{"formula": "Zr₅Mo", "sg": "#123", "case": "manganese at the zirconium position (MnZr) (next to 4 Mo and 9 Zr), 1-in-20 replacement", "xc": "DFT-HSE06", "degree of spin polarisation around EF [%]": 6.61, "total magnetic moment per cell [μ_B]": 0.278, "largest local spin magnetic moment μ_spin [μ_B]": 4.240}
{"formula": "NiAl", "sg": "#164", "case": "indium at the aluminum position (InAl) (next to 9 Al and 3 Ni), 1-in-27 replacement", "xc": "TM", "remark": "doubtful", "degree of spin polarisation around EF [%]": -33.47, "largest local spin magnetic moment μ_spin [μ_B]": 0.620}
{"formula": "ZrCuF₆", "sg": "#225", "case": "same cell size and shape as ZrAuF₆", "xc": "LAK", "degree of spin polarisation around EF [%]": -100, "largest local spin magnetic moment μ_spin [μ_B]": 0.823}